Computed values

Crystal; Symmetry; Method; Magnetic moment per formula unit [μB]
tetragonal Ga₃Co₂Ti₃; P4/mmm; r2SCAN; 0.00